PdO2 (palladium dioxide) (space group I41/amd, no. 141) / SevenNet-l3i5 (machine-learned potential) / unit cell volume: 150.4 Å³ / number of atoms in the cell: 12
Ca2LaRhPt2Pb3 (space group Amm2, no. 38) / r²SCAN / conventional cell volume: 423.5 Å³ / number of atoms in the cell: 18
KNaTlSb (space group F-43m, no. 216) / r2SCAN+rVV10 / unit cell volume (16 atoms): 486.7 Å³
Al3BP4 (space group P-43m, no. 215) / AM05 / volume of the conventional unit cell: 145.8 Å³ / number of atoms in the cell: 8
NaAmO2 (space group I41/amd, no. 141) / r²SCAN / volume of the conventional unit cell (Z = 4): 236.0 Å³
In2Al5 (space group C2/m, no. 12) / PET-OMat-S (machine-learned potential) / cell volume V (14 atoms): 283.5 Å³ / volume per atom: 20.25 Å³
Nb4TiMo (space group P-3m1, no. 164) / r2SCAN+SOC / unit-cell volume: 103.9 Å³ / number of atoms in the cell: 6
ScSiO (space group R-3m, no. 166) / HSE06 / volume of the conventional unit cell (hexagonal axes): 262.7 Å³ / number of formula units Z: 6
YAl (space group Pm-3m) / LDA / unit cell volume: 43.91 Å³ / number of atoms in the cell: 2 / volume per atom: 21.96 Å³
ZrSe2 (space group Pca21) / LDA / volume of the conventional unit cell (12 atoms): 264.3 Å³
fcc calcium (space group Fm-3m, no. 225) / r²SCAN / unit cell volume: 172.6 Å³ / number of atoms in the cell: 4 / volume per atom: 43.15 Å³
Sr2TaP2 (space group P42/mnm, no. 136) / r²SCAN / unit cell volume: 540.2 Å³ / number of atoms in the cell: 20
Ca4Cd4Si3Ge (space group I4mm, no. 107) / r²SCAN / unit-cell volume: 559.8 Å³ / number of formula units Z: 2 / volume per atom: 23.33 Å³
ordered BaZnSi0.5Ge0.5 (space group P-6m2, no. 187) / r²SCAN / unit-cell volume (6 atoms): 163.6 Å³
AuSn5Ge (space group R-3m, no. 166) / r²SCAN / unit-cell volume (hexagonal axes, Z = 12): 2507 Å³ / volume per atom: 29.84 Å³
RuMoWTiO8 (space group Pm) / PBEsol / unit-cell volume: 128.8 Å³ / number of formula units Z: 1
chalcopyrite copper indium diselenide / HSE06 / unit-cell volume (16 atoms): 398.2 Å³ / volume per atom: 24.89 Å³
Pb (lead) (space group Fm-3m, no. 225) / revTPSS / unit cell volume (4 atoms): 120.5 Å³
La2CuCoO6 (space group P21/c, no. 14) / r2SCAN+U / cell volume: 233.6 Å³ / number of atoms in the cell: 20
LiCu3TiS4 (space group P-43m, no. 215) / optB86b-vdW / unit cell volume: 162.9 Å³ / number of formula units Z: 1
Y2Se2S (space group Immm, no. 71) / r2SCAN+rVV10 / cell volume V: 274.5 Å³ / number of formula units Z: 2
TiZrS3O (space group Amm2, no. 38) / SevenNet-l3i5 (machine-learned potential) / unit cell volume: 229.4 Å³ / number of formula units Z: 2
Mg3TiNi2 (space group Fd-3m, no. 227) / r²SCAN / cell volume (Z = 16): 1546 Å³
Ca2MnMoO6 (space group I4/m, no. 87) / PET-OMat-S (machine-learned potential) / unit cell volume (20 atoms): 247.4 Å³